Calculated properties

compound, space group, functional, volume of the unit cell (Z = 1) [Å³], volume per atom [Å³]
Ba2Zn2SbAsF2, P4mm, r2SCAN, 182.6, 22.82